LuRu3SiB (P6/mmm) | r2SCAN | unit cell volume (12 atoms): 171.4 Å³